Au<sub>4</sub>Si<sub>2</sub>Y (space group Cmmm); r2SCAN; field gradient Vzz (Y): -2.65 ×10²¹ V/m²; field gradient's asymmetry (Y): 0.09
Co<sub>2</sub>EuSi<sub>2</sub> (space group I4/mmm); r2SCAN; field gradient Vzz (Eu): -8.60 ×10²¹ V/m²; field gradient's asymmetry (Eu): 0.00; quadrupole coupling size (Eu): 188 MHz; highest NQR line (Eu): 56.3 MHz; field gradient Vzz (Co): -3.42 ×10²¹ V/m²; field gradient's asymmetry (Co): 0.00
YPd4Ga2Al (space group R-3m); r2SCAN; field gradient Vzz (Al): -0.26 ×10²¹ V/m²; field gradient's asymmetry (Al): 0.00; quadrupole coupling size (Al): 0.908 MHz; highest NQR line (Al): 0.272 MHz
AcFrMnSe<sub>3</sub> (space group Cmcm); r²SCAN+rVV10; field gradient Vzz (Fr): 6.36 ×10²¹ V/m²; field gradient's asymmetry (Fr): 0.78; field gradient Vzz (Mn): -4.22 ×10²¹ V/m²; field gradient's asymmetry (Mn): 0.32; quadrupole coupling size (Mn): 33.7 MHz; highest NQR line (Mn): 9.91 MHz
Ta<sub>3</sub>TiV<sub>8</sub> (space group P3m1); r2SCAN; field gradient Vzz (Ti): 0.69 ×10²¹ V/m²; field gradient's asymmetry (Ti): 0.00; quadrupole coupling size (Ti): 4.11 MHz; highest NQR line (Ti): 0.880 MHz
K<sub>7</sub>(P<sub>6</sub>O<sub>18</sub>)(NO<sub>3</sub>)·H<sub>2</sub>O (space group P1); r2SCAN; field gradient Vzz (N): 0.30 ×10²¹ V/m²; field gradient's asymmetry (N): 0.91; quadrupole coupling size (N): 0.151 MHz; highest NQR line (N): 0.147 MHz
C<sub>9</sub>H<sub>7</sub>NOS<sub>2</sub> (space group P2<sub>1</sub>/c); r²SCAN+rVV10; field gradient Vzz (O): -14.8 ×10²¹ V/m²; field gradient's asymmetry (O): 0.04; quadrupole coupling size (O): 9.16 MHz; highest NQR line (O): 2.75 MHz; field gradient Vzz (N): -6.71 ×10²¹ V/m²; field gradient's asymmetry (N): 0.15
AtBr<sub>5</sub>Na<sub>6</sub> (space group C2/m); r²SCAN+rVV10; field gradient Vzz (At): -1.00 ×10²¹ V/m²; field gradient's asymmetry (At): 0.43
Br<sub>3</sub>PdS (space group C2/c); r²SCAN+rVV10; field gradient Vzz (S): -15.5 ×10²¹ V/m²; field gradient's asymmetry (S): 0.64; quadrupole coupling size (S): 26.0 MHz; highest NQR line (S): 13.9 MHz
C<sub>3</sub>Co<sub>3</sub>Nb<sub>2</sub>V<sub>4</sub> (space group C2/c); r2SCAN; field gradient Vzz (Nb): 3.49 ×10²¹ V/m²; field gradient's asymmetry (Nb): 0.43; quadrupole coupling size (Nb): 27.0 MHz; highest NQR line (Nb): 4.43 MHz
F<sub>6</sub>HfLi<sub>2</sub> (space group P-31m); r2SCAN; field gradient Vzz (Li): -0.025 ×10²¹ V/m²; field gradient's asymmetry (Li): 0.00; quadrupole coupling size (Li): 0.024 MHz; highest NQR line (Li): 0.012 MHz; field gradient Vzz (Hf): -5.00 ×10²¹ V/m²; field gradient's asymmetry (Hf): 0.00
Ag<sub>2</sub>CuGeTe<sub>4</sub> (space group I-4); r²SCAN+rVV10; field gradient Vzz (Cu): -0.76 ×10²¹ V/m²; field gradient's asymmetry (Cu): 0.00; quadrupole coupling size (Cu): 4.03 MHz; highest NQR line (Cu): 2.01 MHz; field gradient Vzz (Ge): 0.20 ×10²¹ V/m²; field gradient's asymmetry (Ge): 0.00